* Zr₃TiCo₈ intermetallic [R3m]: r²SCAN states at the Fermi level per eV per atom of its element (Zr 4d) 0.58, states at the Fermi level per eV per atom of its element (Ti 3d) 0.81, states at the Fermi level per eV per atom of its element (Co 3d) 0.44
* Si₂N₂O [Cmc2₁], (V(N) + O(N)) complex: HSE06 (remark: v_N can rearrange into a lower defect) binding energy (positive if they attract) (O_N(+1) + v_N(+1) → O_N–v_N(+2)) -0.46 eV, binding energy (positive if they attract) (O_N(+1) + v_N(-1) → O_N–v_N(0)) 2.21 eV, binding energy (positive if they attract) (O_N(0) + v_N(-1) → O_N–v_N(-1)) 1.62 eV, binding energy (positive if they attract) (O_N(-1) + v_N(-1) → O_N–v_N(-2)) 0.54 eV
* thallium aluminum bromide (TlAlBr₄) [P2/c]: r²SCAN shifted to the HSE06 gap+SOC refractive index at long wavelengths 1.90, electronic permittivity 3.60, refractive index at 589 nm 1.95, birefringence at long wavelengths 0.037, birefringence at 589 nm 0.042, Abbe number 24
* Sn₄S₅Te₃ [P3m1], ε_[1-100] = -1%, uniaxial: HSE06+D3(BJ) density of states within about 0.4 eV of the Fermi level 0.180 states/eV per atom
* calcium nickel oxide (Ca₂NiO₄) [I4/mmm], (001) slab, outermost layer O, subsurface Ca: r²SCAN tensile surface stress averaged over directions 1.9 N/m
* HfV2O6 [C2/m]: Boltzmann equation in r²SCAN+U share of the lattice thermal conductivity that is tunnelling between modes at 300 K by the Boltzmann equation in r2SCAN+U 4.88 %, mean width of the phonons, as a share of their frequency, at 300 K by the Boltzmann equation in r2SCAN+U 2.28 %
* In₂TeSe₂ [C2/m]: r²SCAN+SOC (remark: The undoped crystal's own electrons and holes change the coefficient by 10 μV/K or more up to 10¹⁸ per cm³ at 600 K and up to 10¹⁹ at 900 K, and the second set's often at heavier doping and lower temperature too. Those values, of which some even have their sign reversed, hang on the gap, and on giving electrons and holes the same relaxation time. r2SCAN usually makes a gap too narrow. HSE06 gives these bands a gap of 0.91 eV) undoped Seebeck coefficient (best conducting, 600 K) -52 μV/K, undoped Seebeck coefficient (best conducting, 900 K) -47 μV/K, undoped Seebeck coefficient (second, 600 K) -500 μV/K, undoped Seebeck coefficient (second, 900 K) -335 μV/K, undoped Seebeck coefficient (third, 600 K) -717 μV/K, undoped Seebeck coefficient (third, 900 K) -552 μV/K
* InGa2As2Sb [P3m1]: PBEsol shear modulus (Hill average) 29.60 GPa, Young's modulus (Hill average) 75.34 GPa, elastic constant C11 96.76 GPa, elastic constant C12 34.49 GPa, elastic constant C13 29.59 GPa, elastic constant C33 116.9 GPa
* strontium uranium oxide (Sr₂UO₄) [Pbam]: HSE06 calculated band gap 2.2 eV
* amorphous Ge47S30Te23: r²SCAN+rVV10 (remark: a learned potential made the glass) harmonic heat capacity (500 K) 0.333 J/(g K), harmonic heat capacity (600 K) 0.335 J/(g K)
* magnesium titanium sulfide (MgTi₂S₄) [C2/m]: r²SCAN+SOC magnetic anisotropy energy 0.012 meV per magnetic atom, spin magnetisation 0.18 T
* U(P2S6)2 [I41/a]: r²SCAN+rVV10 shifted to the HSE06 gap refractive index at long wavelengths 2.25, electronic permittivity 5.04, refractive index at 589 nm 2.34, birefringence at long wavelengths 0.206, birefringence at 589 nm 0.247, onset of direct absorption at 1 per μm 2.64 eV
* amorphous Ge31Si7S62: a learned potential density 2.709 g/cm³, number density 36.783 atoms/nm³, mean coordination 2.711
* LaCuAsF [P4/nmm]: r²SCAN mean Bader basin volume (La) 19.7 Å³, mean Bader basin volume (Cu) 13.3 Å³, mean Bader basin volume (As) 24.1 Å³, mean Bader basin volume (F) 12.7 Å³
* Cs₂Li₂GeO₄ [P-1], conduction-band electrons: r²SCAN+SOC Seebeck coefficient at 900 K (doping 1e+18 per cm³) -529 μV/K, Seebeck coefficient at 900 K (doping 1e+19 per cm³) -332 μV/K, Seebeck coefficient at 900 K (doping 1e+20 per cm³) -152 μV/K
* Sc2MoO6 [P42/mnm]: r²SCAN mean on site force constant (Sc) 222 N/m, mean on site force constant (Mo) 507 N/m, mean on site force constant (O) 205 N/m